amorphous Hf48La29Al23 oxide / r2SCAN+rVV10 (remark: a learned potential made the glass) / mass density (ρ) 7.23 g/cm³
Sr2CoWO6 (C2/m) / r2SCAN+U / calculated density 6.83 g/cm³ / energy relative to competing phases -37 meV atom⁻¹